Calculated properties

Calculations on ScInO3 in R32, #155 with SevenNet-0 (machine-learned potential) yield a volume of the conventional unit cell (hexagonal axes) of 380.0 Å³ and a number of formula units Z of 6.

Calculations on AgBe6Au11O24 in Cm, #8 with r2SCAN+rVV10 yield a cell volume of 1021 Å³, a number of atoms in the cell of 84 and a volume per atom of 12.16 Å³.

With optB86b-vdW, we obtain for Se in Cmcm, #63 a cell volume V (8 atoms) of 230.4 Å³ and a volume per atom of 28.80 Å³.

Calculations on BaSrZnBi2 in Cmc21, #36 with DFT-r2SCAN yield a unit cell volume of 715.9 Å³, a number of formula units Z of 4 and a volume per atom of 35.80 Å³.

With r2SCAN+U, we obtain for Ni2WO6 in P-3, #147 a unit-cell volume of 472.3 Å³ and a number of atoms in the cell of 36.

Calculations on alpha′-CoFe with WC yield a conventional cell volume (2 atoms) of 22.18 Å³.

With DFT-PBEsol, we obtain for BaYAs in I4/mmm, #139 a volume of the unit cell (12 atoms) of 357.4 Å³ and a volume per atom of 29.78 Å³.

Calculations on Be4Te3O in P-43m, #215 with r2SCAN+rVV10 yield a volume of the unit cell (Z = 1) of 140.4 Å³.